Within PBEsol, tetragonal Ti4RuPd (space group P4/mmm, no. 123) is found to have a unit cell volume of 90.43 Å³, a number of formula units Z of 1 and a volume per atom of 15.07 Å³.
Co3Ag (space group I4/mmm) was studied in EAM (force field), where its unit cell volume (8 atoms) equals 103.1 Å³.